Computed values

GaScCl6 (C2, monoclinic) by rev-vdW-DF2 -> extinction coefficient at 193 nm 1.149